{"compound": "Cs2NdNpO6", "space_group": "Fm-3m", "method": "r²SCAN", "remark": "4f levels left out", "hull distance [meV per atom]": 54, "density ρ [g/cc]": 7.01}